DFT results

| formula | space group | theory | band edge's slope at 300 K (valence edge at a fixed lattice) [meV/K] | band edge's zero point shift (valence edge at a fixed lattice) [meV] | band edge's shift at 300 K (valence edge at a fixed lattice) [meV] |
|---|---|---|---|---|---|
| monoclinic ordered Mg0.25Zn0.75O | Cm | r²SCAN | 0.24 | 182 | 221 |